First-principles data

compound, symmetry, method, result
Bi3B5O12, Pnma, r²SCAN+rVV10, exfoliation energy per unit area 70.13 meV/Å^2
YCu3Sb3, P63/mmc, r²SCAN+rVV10, net magnetization 0.00 μB/atom